Simulation summary

formula & space group & system & method & remark & result \\
\hline
Cu2BaTe2 & Fddd, orthorhombic & - & r2SCAN+rVV10 & - & electron band mass 0.52 m_0 \\
MgSrBaAs2 & Cmc21, orthorhombic & temp. 300 K & r2SCAN+rVV10 & - & median mean free path of heat-carrying phonons 32 nm; median group velocity v_g of the heat carriers 2.0 km s⁻¹; median phonon scattering time for heat-carrying modes 13 ps \\
Sc4CaS6 & Cmcm, orthorhombic & - & DFT-r2SCAN & - & ω_p 2.69 eV; rms Fermi velocity ⟨v_F²⟩^(1/2) 3.76 ×10⁵ m/s; ρ_0λ product 27.6 ×10⁻¹⁶ Ω m²; lowest plasma frequency ω_p 0.66 eV; ω_p,max 3.53 eV; ρλ product along the best axis 16.9 ×10⁻¹⁶ Ω m² \\
C10H7Cl2NO & P-1 & - & r2SCAN+rVV10 & - & electron band mass 10.00 m_0 \\
AlFe5Mn2(0001) & R-3m, rhombohedral & - & DFT-r2SCAN & - & specific surface energy 2.26 J/m² \\
GdCu2O4 & C2/c & - & DFT-r2SCAN & - & heat of formation -1.86 eV atom⁻¹ \\
h-BN & P63/mmc & interstitial F & DD-RSH-CAM & further charges may be stable & zero-phonon transition energy for electron capture by the q = 0 defect 5.16 eV; reorganisation energy λ for electron capture by a centre of charge 0 0.95 eV; mean phonon energy E_ph for capture of an electron by the 0 charge state 127 meV; classical CC-diagram barrier to nonradiative electron trapping by a defect of charge 0 4.64 eV; emission peak energy for radiative electron capture in charge state 0 4.21 eV; emission linewidth at 300 K for electron capture by the 0 charge state 0.83 eV \\
ZrHg3S2Cl6(11-1) & P21/c, monoclinic & Hg termination above Cl, from the bulk band edges & DFT-HSE06 & - & surface ionization potential (IP) 7.95 eV \\
Al3PdNi4 & P4/mmm, tetragonal & - & WC & - & average DOS within approximately ±0.4 eV of the Fermi level 0.422 states/eV per atom \\
Sn4HfSe10 & P-3m1, trigonal & under biaxial strain of +0.5% in the (0001) plane & r2SCAN+rVV10 & - & electron band mass 0.47 m_0 \\
Ga3Co2La3 & C2/m, monoclinic & - & DFT-r2SCAN & - & ρλ product along the least favorable axis 32.6 ×10⁻¹⁶ Ω m² \\
ZnS2C2O6F6 & R-3, rhombohedral & isolated sheet, 2-layer slab & MACE-MPA-0+D3(BJ) (machine-learned potential) & - & cleaving energy 0.13 J/m² \\
RbKB2Br8 & R-3 & - & DFT-r2SCAN & - & r2SCAN E_g w/o SOC 5.25 eV \\
VYCsS4 & P21/m, monoclinic & - & r2SCAN+rVV10 & - & occupied S 3p band center relative to the valence band maximum -3.25 eV \\
In3SbS6 & P21/m & - & r2SCAN+rVV10 & - & energy separation between the two highest valence bands 0.06 eV \\
Ir5Mg3Si2 & P4/mbm, tetragonal & - & DFT-r2SCAN & - & unscreened intraband plasma energy 3.90 eV; lowest principal unscreened plasma frequency 3.07 eV; energy of the lowest plasmon mode 20.61 eV; negative of the ratio of the real to the imaginary part of the permittivity at 633 nm 0.08; α_s (opaque sample) 41 %; daylight transmission at 10 nm thickness 33 % \\
C4H8ClLiO2 & P212121, orthorhombic & - & r2SCAN and r2SCAN+rVV10 & - & ε_inf 2.39; ε_ion 1.04; refractive index 1.54; refractive index anisotropy (Δn) 0.027; R (below E_g) 0.046; electronic polarizability 11.3 Å³ per formula unit \\
Ag3Sr2 & Cmcm, orthorhombic & - & DFT-r2SCAN & - & number of electrons in occupied 4d states per Ag atom 9.9; DOS-weighted average of E − E_F over occupied Ag 4d states -4.95 eV \\
TiPtCo2Si2 & P-4m2, tetragonal & - & DFT-r2SCAN & - & D_calc 8.092 g/cm^3; average nearest-neighbour interatomic distance 2.384 Å; lattice parameter a 3.909 Å; c 5.600 Å; mean Ti-site bond distance (CN = 4) 2.472 Å \\
WNb2Ta & Fm-3m, cubic & - & DFT-r2SCAN & - & interband part of Im ε(ω) at a photon energy of 3 eV 21; interband part of Im ε(ω) at a photon energy of 5 eV 22 \\
SrCaGaGeN & P21/m & - & DFT-r2SCAN & - & atomic volume 21.8 Å^3/atom \\
Be2MgSe3 & Fdd2, orthorhombic & - & DFT-HSE06 & - & theoretical band gap 3.58 eV \\
Hf4CN & I-4m2, tetragonal & - & DFT-PBEsol & - & theoretical band gap 0.00 eV \\
ZnCd3S4 & Amm2, orthorhombic & - & Stillinger-Weber (force field) & - & atomic volume 23.5 Å^3/atom \\